DFT results

With r2SCAN+D3(BJ), we obtain for Mo2ReSSe5 in Cm, #8 a volume of the unit cell (Z = 2) of 357.0 Å³.
With r²SCAN, we obtain for Ca5Ge3O11 in P-1, #2 a cell volume V (Z = 2) of 519.5 Å³.
Calculations on Ba3WN4 in Pbca, #61 with r²SCAN yield a unit cell volume (Z = 8) of 1388 Å³.
Calculations on dehydroxylated pyrophyllite (Al2Si4O11) with r2SCAN+rVV10 yield a cell volume V of 217.1 Å³ and a number of atoms in the cell of 17.